Computed values

ZrTiAs2Se2 in Imm2
functional: PBEsol+DMFT
γ: 1.890 mJ/(mol K²)

YRuPO in No. 129, under biaxial strain of +0.5% in the (001) plane
functional: PBEsol+DMFT
γ: 4.032 mJ/(mol K²)

CaCrMnP₂ in No. 119, under biaxial strain of -1.5% in the (100) plane
functional: PBEsol+DMFT
γ: 44.785 mJ/(mol K²)

TiCo₅Ni₄ in No. 123
functional: PBEsol+DMFT
γ: 266.7 mJ/(mol K²)

Y3Co2Sn3 in C2/m
functional: PBEsol+DMFT
γ: 15.552 mJ/(mol K²)

HfTiAu₂ in No. 99, at a pressure of 5 GPa
functional: PBEsol+DMFT
γ: 5.112 mJ/(mol K²)

MgCo₂B₂ in No. 139
functional: PBEsol+DMFT
γ: 2.960 mJ/(mol K²)

TaNb₃Se₂ in No. 99
functional: PBEsol+DMFT
γ: 9.438 mJ/(mol K²)

Cu3S2Cl2 in I213
functional: PBEsol+DMFT
γ: 11.466 mJ/(mol K²)

IrNi5 in C2/m, (100) surface, 15.0 Å film
functional: PBEsol+DMFT
γ: 50.892 mJ/(mol K²)

HfNbSn in I4/mmm
functional: PBEsol+DMFT
γ: 4.110 mJ/(mol K²)

Ag₂CuInSe₄ in No. 121, (100) facet, t_film = 7.1 Å
functional: PBEsol+DMFT
γ: 9.784 mJ/(mol K²)

TaVCrCo in I4/mmm
functional: PBEsol+DMFT
γ: 14.596 mJ/(mol K²)

FeTi2Si2 in P4/mbm
functional: PBEsol+DMFT
γ: 18.200 mJ/(mol K²)

Ca2La2Rh in P4/mmm
functional: PBEsol+DMFT
γ: 10.310 mJ/(mol K²)

FeTi2Te4 in C2/m, on the lattice of FeCr2Te4
functional: PBEsol+DMFT
γ: 27.076 mJ/(mol K²)

Cr₄Zn₂CP in No. 164
functional: PBEsol+DMFT
γ: 32.872 mJ/(mol K²)

FeSnPb in No. 46, at the lattice parameters of RuSnPb
functional: PBEsol+DMFT
γ: 54.66 mJ/(mol K²)

Mg₂ZrTi, (110) surface slab, t ≈ 8 Å, outermost Mg atoms replaced with Ag
functional: PBEsol+DMFT
γ: 13.960 mJ/(mol K²)

Cu3Au-type PtNi₃, under biaxial strain of +2% in the (111) plane
functional: PBEsol+DMFT
γ: 41.48 mJ/(mol K²)

RhZnSb in No. 216, (110) facet, t_film = 4.3 Å
functional: PBEsol+DMFT
γ: 5.031 mJ/(mol K²)

Ir5Ni7 in P3m1
functional: PBEsol+DMFT
γ: 60.41 mJ/(mol K²)

Rh₃Ni₄, (001) surface slab, t_film ≈ 12 Å, surface ∥ parent {100}_cubic
functional: PBEsol+DMFT
γ: 67.725 mJ/(mol K²)

WMoRh₂ in No. 25
functional: PBEsol+DMFT
γ: 7.608 mJ/(mol K²)

HfFe₄Al₈ in No. 139, at a pressure of 5 GPa
functional: PBEsol+DMFT
γ: 136.1 mJ/(mol K²)

Cr₂CoC in No. 62
functional: PBEsol+DMFT
γ: 12.076 mJ/(mol K²)

Sc4IrCoFe2 in R-3m
functional: PBEsol+DMFT
γ: 31.448 mJ/(mol K²)

CrRu₅ in No. 65
functional: PBEsol+DMFT
γ: 22.452 mJ/(mol K²)

Y₅ScRh₃Pd₃ in No. 44
functional: PBEsol+DMFT
γ: 16.54 mJ/(mol K²)

Ta₅Mn₄Ni in No. 123, at a pressure of 16 GPa
functional: PBEsol+DMFT
γ: 16.02 mJ/(mol K²)

RuCo₂Ag in No. 156, (112̄0) facet, t_film = 5.3 Å
functional: PBEsol+DMFT
γ: 106.16 mJ/(mol K²)

NbAgCo₃Ni in No. 160, (0001) biaxial strain, ε∥ = +1.5%, ε⊥ = 0
functional: PBEsol+DMFT
γ: 46.410 mJ/(mol K²)